DFT results

We ran PET-OMat-S (machine-learned potential) on MgCdGe₂O₄ [P4mm] and found that its unit cell volume is 125.1 Å³ and its number of atoms in the cell is 8.